First-principles data

Within AM05, Ag5Si [Amm2, No. 38] is found to have a density of states N(E) averaged over approximately E_F ± 0.4 eV of 0.326 states/eV per atom.

The point defect In_Au in Ni2AuSn4 [R-3m, No. 166] (1 in 4) was studied in HSE12, where its density of states N(E) averaged over approximately E_F ± 0.4 eV equals 0.292 states/eV per atom.

Ir2Rh4Al3Ga3 [Pmmm, No. 47] was studied in PBEsol (remark: doubtful: the average over energy may be far from the value at the Fermi level itself, and can even change the other way), where its density of states N(E) averaged over approximately E_F ± 0.4 eV equals 0.374 states/eV per atom.

VMoS4 [C2/m] was studied in r2SCAN+D3(BJ), where its density of states N(E) averaged over approximately E_F ± 0.4 eV equals 0.505 states/eV per atom.

Mo2VSnS8 [Imm2] was studied in r2SCAN+D3(BJ), where its density of states N(E) averaged over approximately E_F ± 0.4 eV equals 0.211 states/eV per atom, its spin polarisation near the Fermi level equals 34.69 % and its max. atomic spin moment m_s equals 1.231 Bohr magnetons.

Ga3NPBi [P1, No. 1] was studied in optB88-vdW, where its density of states N(E) averaged over approximately E_F ± 0.4 eV equals 0.221 states/eV per atom.

Within LDA, Pd6AlSb [Amm2, No. 38] is found to have a density of states N(E) averaged over approximately E_F ± 0.4 eV of 0.462 states/eV per atom.

Within vdW-DF3-opt1, CrGe2 [Fmmm, No. 69] is found to have a density of states N(E) averaged over approximately E_F ± 0.4 eV of 0.362 states/eV per atom.

Within r2SCAN, the point defect Hf_W in W2Fe3Si [P63/mmc, No. 194] (25% Hf) is found to have a density of states N(E) averaged over approximately E_F ± 0.4 eV of 0.600 states/eV per atom, a spin polarisation near the Fermi level of 36.49 %, a total magnetization of the cell of 13.85 Bohr magnetons and a max. atomic spin moment m_s of 2.453 Bohr magnetons.

Within HISS, Mg2Rh [C2/m, No. 12] is found to have a density of states N(E) averaged over approximately E_F ± 0.4 eV of 0.242 states/eV per atom.

Within PBEsol, Ba2Mg2Au2SiGe3 [C2] (remark: doubtful: it relaxed to a cell whose proportions differ from the given one's by over 8%) is found to have a density of states N(E) averaged over approximately E_F ± 0.4 eV of 0.277 states/eV per atom and a formation energy referenced to the I-4m2 phases of BaMgAuSi2 and BaMgAuGe2 of -1.190 meV atom⁻¹.

S substituting for O (site 1 of 3) in γ-Ti3O5 [C2/c] (1 in 20) was studied in HSE12 (remark: doubtful: the average over energy may be far from the value at the Fermi level itself, and can even change the other way), where its density of states N(E) averaged over approximately E_F ± 0.4 eV equals 0.173 states/eV per atom.

Within PBEsol, TiIr3O8 [R-3, No. 148] is found to have a density of states N(E) averaged over approximately E_F ± 0.4 eV of 0.447 states/eV per atom, a polycrystalline shear modulus in the Voigt-Reuss-Hill approximation of 141.4 GPa, a polycrystalline Young's modulus (Hill) of 367.6 GPa, an elastic tensor component C11 of 491.0 GPa, an elastic tensor component C12 of 189.6 GPa and an elastic tensor component C13 of 227.5 GPa.

Au5Ag4In3 [Cm, No. 8] was studied in HSE06 (remark: doubtful), where its density of states N(E) averaged over approximately E_F ± 0.4 eV equals 0.216 states/eV per atom.

Within r2SCAN, Sc3In2Se6 [C2/m, No. 12] is found to have a density of states N(E) averaged over approximately E_F ± 0.4 eV of 0.251 states/eV per atom.

HfTa2Pt2S10 [C2/m, No. 12] (at 3 GPa) was studied in LDA, where its density of states N(E) averaged over approximately E_F ± 0.4 eV equals 0.296 states/eV per atom.